DFT results

AgScSe₂ (space group P2₁2₁2₁) (temperature: 300 K) was studied in r2SCAN, where its frequency below which heat is carried in 100 nm grains (50%) equals 40 cm-1 and its frequency below which heat is carried in 100 nm grains (90%) equals 221 cm-1.
BaO₆PdSe₂ (space group C2/c) (temperature: 300 K) was studied in r2SCAN, where its frequency below which heat is carried in 100 nm grains (50%) equals 46 cm-1 and its frequency below which heat is carried in 100 nm grains (90%) equals 283 cm-1.
Within r2SCAN+rVV10, AlCuP₂Se₆ (space group R3) (temperature: 600 K) is found to have a frequency below which heat is carried in 100 nm grains (50%) of 35 cm-1 and a frequency below which heat is carried in 100 nm grains (90%) of 86 cm-1.
BaSrCu2O4 (space group Amm2) (at 300 K) was studied in r2SCAN, where its frequency below which heat is carried in 100 nm grains (50%) equals 75 cm-1 and its frequency below which heat is carried in 100 nm grains (90%) equals 290 cm-1.
Within r2SCAN, barium hexafluorostannate (BaSnF₆) (space group R-3) (temperature: 300 K) is found to have a frequency below which heat is carried in 100 nm grains (50%) of 65 cm-1 and a frequency below which heat is carried in 100 nm grains (90%) of 241 cm-1.
Within r2SCAN, gadolinium pyrosilicate (Gd₂Si₂O₇) (space group P2₁/c) (temperature: 300 K) is found to have a frequency below which heat is carried in 100 nm grains (50%) of 70 cm-1 and a frequency below which heat is carried in 100 nm grains (90%) of 311 cm-1.
Within r2SCAN+U, MgFe2O5 (space group Cmcm) (at 300 K) is found to have a frequency below which heat is carried in 100 nm grains (50%) of 106 cm-1 and a frequency below which heat is carried in 100 nm grains (90%) of 296 cm-1.
AgCu₂S₄Ta (space group P-42m) (temperature: 300 K) was studied in r2SCAN, where its frequency below which heat is carried in 100 nm grains (50%) equals 35 cm-1 and its frequency below which heat is carried in 100 nm grains (90%) equals 77 cm-1.
Within r2SCAN, AgLaO₂ (space group P6₃/mmc) (temperature: 300 K) is found to have a frequency below which heat is carried in 100 nm grains (50%) of 55 cm-1 and a frequency below which heat is carried in 100 nm grains (90%) of 168 cm-1.
Li2TeO4 (space group P4122) (at 600 K) was studied in r2SCAN, where its frequency below which heat is carried in 100 nm grains (50%) equals 58 cm-1 and its frequency below which heat is carried in 100 nm grains (90%) equals 195 cm-1.
GdRbS₂ (space group R-3m) (temperature: 600 K) was studied in r2SCAN+rVV10, where its frequency below which heat is carried in 100 nm grains (50%) equals 59 cm-1 and its frequency below which heat is carried in 100 nm grains (90%) equals 111 cm-1.